DFT results

We ran r2SCAN on HfTi3Mo2Pt2 (space group I4mm) and found that its unit-cell volume is 259.8 Å³ and its number of atoms in the cell is 16.
When chalcopyrite LiInTe2 (space group I-42d) is calculated with PBEsol, the unit cell volume is 518.8 Å³ and the number of atoms in the cell is 16.
When cubic cobalt zirconium hexafluoride (space group No. 225) is calculated with PBE (remark: not the ground state), the unit cell volume (32 atoms) is 536.7 Å³.
When lead(II) zirconate (space group No. 38) is calculated with PBEsol, the unit cell volume is 144.3 Å³ and the number of atoms in the cell is 10.
When the potassium silver antimonide K2AgSb (space group No. 63) is calculated with HSE06, the conventional cell volume is 559.8 Å³ and the number of atoms in the cell is 16.
When HfWO4 (space group Pc) is calculated with PBEsol, the unit-cell volume (Z = 2) is 129.4 Å³.
When calcite-type zinc(II) carbonate is calculated with r2SCAN, the cell volume V (hexagonal axes) is 280.2 Å³ and the number of formula units Z is 6.
When 1T-hafnium(IV) selenide (space group No. 164) is calculated with optB88-vdW, the volume of the unit cell (3 atoms) is 76.31 Å³.
We ran MACE-MPA-0 (machine-learned potential) on the palladium silver nitride PdAgN2 (space group No. 194) and found that its unit cell volume is 105.3 Å³ and its number of atoms in the cell is 8.
When the lanthanum cobalt gallium oxide La2CoGaO6 (space group No. 148) is calculated with r2SCAN+U, the conventional cell volume (hexagonal axes, 30 atoms) is 340.8 Å³.
We ran PBE on 2H-CuGaO2 (space group P63/mmc) and found that its cell volume is 90.88 Å³, its number of formula units Z is 2 and its volume per atom is 11.36 Å³.
We ran PET-OMat-S (machine-learned potential) on intermetallic Ni2Mo2AgCu3 (space group No. 99) and found that its cell volume (8 atoms) is 106.0 Å³ and its volume per atom is 13.24 Å³.
We ran Stillinger-Weber (force field) on ordered HgS0.5Se0.5 (space group No. 156) and found that its conventional cell volume (4 atoms) is 106.3 Å³.
When ZnAl2SiO6 (space group No. 146) is calculated with r2SCAN+U, the cell volume (hexagonal axes) is 258.0 Å³ and the number of formula units Z is 3.
We ran r2SCAN+U on the manganese tantalum oxide MnTaO5 (space group No. 62) and found that its cell volume is 446.6 Å³ and its number of atoms in the cell is 28.
We ran SevenNet-l3i5 (machine-learned potential) on Co4GeSi3 (space group R3) and found that its volume of the conventional unit cell (hexagonal axes) is 271.1 Å³ and its number of formula units Z is 3.
When intermetallic Ta8V8Fe5Co3 (space group No. 89) is calculated with r2SCAN, the volume of the conventional unit cell (24 atoms) is 336.9 Å³ and the volume per atom is 14.04 Å³.
We ran vdW-DF-cx on CaSnBr4 (space group C2/m) and found that its volume of the unit cell is 397.5 Å³, its number of formula units Z is 2 and its volume per atom is 33.13 Å³.
We ran SevenNet-0 (machine-learned potential) on titanium orthosilicate (space group No. 216) and found that its volume of the unit cell is 501.3 Å³ and its number of atoms in the cell is 24.
We ran HSE06 on YGaN2 (space group P2/m) and found that its unit-cell volume is 144.8 Å³ and its number of formula units Z is 3.
When the molybdenum rhenium telluride MoReTe4 (space group No. 187) is calculated with rev-vdW-DF2, the unit cell volume (Z = 1) is 153.3 Å³.
We ran MACE-MPA-0 (machine-learned potential) on Ta5VCr2 (space group I4/mmm) and found that its conventional cell volume is 256.3 Å³ and its number of formula units Z is 2.
When intermetallic TiRu3RhAl3 (space group No. 38) is calculated with MACE-MPA-0 (machine-learned potential), the volume of the unit cell is 222.0 Å³ and the number of formula units Z is 2.
We ran r2SCAN on MgHfPt5 (space group P4/mmm) and found that its unit cell volume is 118.9 Å³ and its number of atoms in the cell is 7.